Calculated properties

At the r²SCAN level, MnIrCoAl in P42/mmc shows a ρ of 10.92 g/cm^3 and a nearest-neighbor distance averaged over all atoms of 2.543 angstrom.

According to r²SCAN+rVV10, C9H9N3O4 in P-1 has a formation energy per atom of -0.27 eV per atom.

At the HSE06 level, the Mn3Pt(311) surface in Pm-3m (5.4 Å film) (remark: doubtful: the result may owe much to the strain of another method's geometry) shows a magnetic moment of 3.23 μB/atom.

At the r²SCAN level, NbPt6Ag in P4/mmm shows a formation energy per atom of -0.43 eV per atom.